Simulation summary

| Crystal | Space group | Method | Result |
|---|---|---|---|
| LaPaSi₂O₈ | I-4m2, tetragonal | r²SCAN | density-of-states mass of conduction electrons 22 m0; NC (300 K) 2.6e+21 cm⁻³; energy difference between the first and second conduction bands 0.01 eV; effective hole mass 2.0 m0; hole density-of-states effective mass 8.9 m0; hole effective density of states (Nv) at 300 K 6.6e+20 cm⁻³ |
| Si2Se3S | Cm | r²SCAN+rVV10 | density-of-states mass of conduction electrons 1.0 m0; NC (300 K) 2.5e+19 cm⁻³; energy difference between the first and second conduction bands 1.31 eV; effective hole mass 1.7 m0; hole density-of-states effective mass 2.8 m0; hole effective density of states (Nv) at 300 K 1.2e+20 cm⁻³ |
| TlBaPS₄ | P2₁/m, monoclinic | r²SCAN+rVV10 | density-of-states mass of conduction electrons 0.63 m0; NC (300 K) 1.3e+19 cm⁻³; energy difference between the first and second conduction bands 0.79 eV; effective hole mass 1.1 m0; hole density-of-states effective mass 2.6 m0; hole effective density of states (Nv) at 300 K 1e+20 cm⁻³ |
| copper chromium sulfide Cu₂CrS₄ | P-42m, tetragonal | r²SCAN+rVV10 | density-of-states mass of conduction electrons 3.0 m0; NC (300 K) 1.3e+20 cm⁻³; energy difference between the first and second conduction bands 0.03 eV; effective hole mass 0.81 m0; hole density-of-states effective mass 1.9 m0; hole effective density of states (Nv) at 300 K 6.7e+19 cm⁻³ |
| cesium niobium fluoride Cs₂NbF₆ | C2/m, monoclinic | r²SCAN | density-of-states mass of conduction electrons 18 m0; NC (300 K) 2e+21 cm⁻³; E(next same-spin CB) − E(lowest CB) 0.00 eV; absolute energy difference between the majority- and minority-spin conduction band edges 0.45 eV; effective hole mass 34 m0; hole density-of-states effective mass 18 m0 |
| Ba2CuO2Cl | R-3m | r²SCAN | density-of-states mass of conduction electrons 3.1 m0; NC (300 K) 1.4e+20 cm⁻³; energy difference between the first and second conduction bands 1.22 eV; effective hole mass 13 m0; hole density-of-states effective mass 23 m0; hole effective density of states (Nv) at 300 K 2.7e+21 cm⁻³ |
| bismuth tin sulfide Bi₂SnS₄ | C2/m, monoclinic | r²SCAN+rVV10 | density-of-states mass of conduction electrons 0.41 m0; NC (300 K) 6.7e+18 cm⁻³; energy difference between the first and second conduction bands 0.16 eV; effective hole mass 0.57 m0; hole density-of-states effective mass 1.4 m0; hole effective density of states (Nv) at 300 K 4.1e+19 cm⁻³ |
| Cu₂ZnSiTe₂Se₂ | Fmm2, orthorhombic | r²SCAN | density-of-states mass of conduction electrons 0.25 m0; NC (300 K) 3.2e+18 cm⁻³; energy difference between the first and second conduction bands 1.51 eV; effective hole mass 0.41 m0; hole density-of-states effective mass 0.86 m0; hole effective density of states (Nv) at 300 K 2e+19 cm⁻³ |